Calculated properties

Task: estimate the DFT (r2SCAN) result for α-LiSiON (T = 300 K).
Answer: 50% thermal conductivity accumulation frequency at 100 nm grain size 152 cm-1 and 90% thermal conductivity accumulation frequency at 100 nm grain size 389 cm-1